cubic ScZrZn4 (space group #216) by r²SCAN -> reflectance at 450 nm 42 %, reflectance at 550 nm 56 %, reflectance at 633 nm 63 %, reflectance at 650 nm 64 %